Calculated properties

## SiTaZr (I4/mmm)
r²SCAN results
net magnetization: 0.00 μ_B/atom

## TiGe2N4 (P63/mmc)
r²SCAN results
net magnetization: 0.00 μ_B/atom

## Hf$_4$NbScSi$_4$ (P4/m)
r²SCAN results
net magnetization: 0.07 μ_B/atom

## P$_2$PtU (P4/nmm)
PBEsol+SOC results
net magnetization: 0.10 μ_B/atom